Simulation summary

a-Zr0.8Al0.2O1.9/GaN gate stack / dielectric-dependent PBE0 (remark: a learned potential made the glass) / calculated band gap of the dielectric 5.798 eV
a-Al0.5Ta0.5O1.45N0.36/4H-SiC gate stack / dielectric-dependent PBE0 (remark: a learned potential made the glass) / calculated band gap of the dielectric 4.768 eV
amorphous Al0.5In0.5O1.29N0.14 on GaN / dielectric-dependent PBE0 (remark: a learned potential made the glass) / calculated band gap of the dielectric 3.414 eV
a-Al0.8B0.2O0.6N0.6/GaN gate stack / dielectric-dependent PBE0 (remark: a learned potential made the glass) / calculated band gap of the dielectric 5.21 eV
amorphous Y0.6Ti0.4O1.7 on 4H-SiC / dielectric-dependent PBE0 (remark: a learned potential made the glass) / calculated band gap of the dielectric 5.471 eV
amorphous Sc2O3 on monolayer MoSe2 / dielectric-dependent PBE0 (remark: a learned potential made the glass; this method failed its lab check) / calculated band gap of the dielectric 5.777 eV
a-Ca0.9Al0.1O1.05/GaAs gate stack / dielectric-dependent PBE0 (remark: a learned potential made the glass; this method failed its lab check) / calculated band gap of the dielectric 5.297 eV
amorphous Si0.8Al0.2O1.9 on monolayer MoSe2 / dielectric-dependent PBE0 (remark: a learned potential made the glass; this method failed its lab check) / calculated band gap of the dielectric 8.977 eV